MgRh3Si7 (R-3c) by DFT-r2SCAN => wavelength of the reflectance dip 520 nm, reflectivity at the dip 46 %
LaGa2Al2 (I4/mmm) by DFT-r2SCAN => wavelength of the reflectance dip 470 nm, reflectivity at the dip 56 %
Ca2Pt2ZnAl (Ibam) by DFT-r2SCAN => wavelength of the reflectance dip 400 nm, reflectivity at the dip 40 %
Mg4CdIn3 (P4/mmm) by DFT-r2SCAN => wavelength of the reflectance dip 720 nm, reflectivity at the dip 74 %
Sr2AuZn3 (Fmmm) by DFT-r2SCAN => wavelength of the reflectance dip 590 nm, reflectivity at the dip 60 %
Fe3Ir (Immm) by DFT-r2SCAN => wavelength of the reflectance dip 390 nm, reflectivity at the dip 50 %
Mg8Pt2Ge (Immm) by DFT-r2SCAN => wavelength of the reflectance dip 580 nm, reflectivity at the dip 54 %
Ti4Al2CN (P-3m1) by DFT-r2SCAN => wavelength of the reflectance dip 650 nm, reflectivity at the dip 44 %
LaYZnIn (F-43m) by DFT-r2SCAN => wavelength of the reflectance dip 550 nm, reflectivity at the dip 54 %
Re3N (P-6m2) by DFT-r2SCAN => wavelength of the reflectance dip 490 nm, reflectivity at the dip 48 %
Sr3AgN (Pm-3m) by r2SCAN+rVV10 => wavelength of the reflectance dip 660 nm, reflectivity at the dip 17 %
Ti6Sn2N (Fm-3m) by DFT-r2SCAN => wavelength of the reflectance dip 400 nm, reflectivity at the dip 38 %